Compound, Space group, Method, Volume of the unit cell [Å³], Number of formula units Z, Volume per atom [Å³]
ZrTaCN, P4/mmm, DFT-r2SCAN, 46.64, 1, 11.66